Simulation summary

CaPuF6 (space group R-3m) by r2SCAN+U -> EFG Vzz (Ca) -0.24 ×10²¹ V/m², Ca quadrupolar asymmetry parameter ηQ 0.00, Ca quadrupolar coupling magnitude 0.241 MHz, highest-frequency Ca NQR line 0.052 MHz, EFG Vzz (F) 4.90 ×10²¹ V/m², F quadrupolar asymmetry parameter ηQ 0.07
MoCa3O6 (space group P21/c, #14) by r2SCAN+rVV10 -> D_calc 4.10 g/cm^3, E_hull (compound itself excluded from the hull) 0 meV per atom, crystal binding energy relative to isolated atoms 5.95 eV atom⁻¹
ordered Si0.5Ge0.125Sn0.375 (space group Cm, #8), -3% strain along [100], no Poisson relaxation by r²SCAN (remark: without LO-TO splitting) -> ω_max(Γ) 439 cm^-1
ordered Si0.25Ge0.75C (space group Cm, #8) by HSE -> average volume per atom 11.4 A^3/atom
B8 aluminium phosphide, at a pressure of 8 GPa by GGA-PBEsol -> electronic density of states near the Fermi level (within about 0.2 eV) 0.169 states/eV per atom, average Fermi velocity 5.836 10⁵ m/s
ordered K0.5Na0.5Cu3S2 (space group R-3m, #166) by HSE -> calculated bandgap 2.01 eV
C9H15NO8 (space group P21, #4) by r2SCAN+rVV10 -> density of states effective mass for electrons 4.6 m0, Nc at 300 K 2.5e+20 per cm³, energy distance from the lowest conduction band to the next 0.00 eV, valence-band hole effective mass 6.1 m0, density-of-states mass md* for holes 10 m0, hole effective density of states (Nv) at 300 K 8.5e+20 per cm³
Mn2WSe4 (space group P1), at 600 K by r²SCAN -> κL along a in a single 100 nm grain 1.2 W m⁻¹ K⁻¹, b-axis lattice thermal conductivity of a single 100 nm grain 1.1 W m⁻¹ K⁻¹, single-grain lattice thermal conductivity κl (c axis, 100 nm grain) 0.97 W m⁻¹ K⁻¹
Sn4AuPt (space group P4/mmm, #123) by r²SCAN -> elastic constant C11 103 GPa, elastic constant C12 88.6 GPa, elastic constant C13 70.4 GPa, elastic constant C33 116 GPa, elastic constant C44 6.6 GPa, elastic constant C66 23.6 GPa
NiGeO2 (space group P1, #1) by r2SCAN+U and HSE06 (remark: signs depend on the cell's orientation) -> e11 -0.04 C m⁻², e12 1.16 C m⁻², e13 1.36 C m⁻², e14 0.14 C m⁻², e15 0.68 C m⁻², e16 0.02 C m⁻²
tungstenite (tungsten disulphide) (space group P63/mmc, #194), H–O defect pair (H_i–O_S) by HSE (remark: at or just beyond a band edge in HSE06) -> (0/-) acceptor level above the valence band 1.51 eV, (0/-) acceptor level below the conduction band 0.00 eV
sodium metasilicate (space group Cmc21, #36), holes by r2SCAN + SOC -> S at carrier concentration 1e+18 cm⁻³ and T = 600 K 839 μV/K, S at carrier concentration 1e+19 cm⁻³ and T = 600 K 641 μV/K, S at carrier concentration 1e+20 cm⁻³ and T = 600 K 442 μV/K, S at carrier concentration 1e+21 cm⁻³ and T = 600 K 245 μV/K
RuCa6Te2 (space group P-62m, #189) by r2SCAN+rVV10 -> calculated energy gap including spin-orbit interaction 0.00 eV
AlIn2P3 (space group I-4m2, #119) by r2SCAN + SOC -> 900 K conductivity-to-relaxation-time ratio (undoped) 0.00011 ×10¹⁸ per Ω m s
VNb3O8 (space group Cm, #8) by r2SCAN+U (remark: has imaginary modes; may be too low, without LO-TO splitting) -> highest lattice vibrational frequency 836 cm^-1
BeZn3O4 (space group I-42m, #121) by r²SCAN -> energy above hull (E_hull) 39 meV per atom, crystal binding energy relative to isolated atoms 4.38 eV atom⁻¹, D_calc 5.42 g/cm^3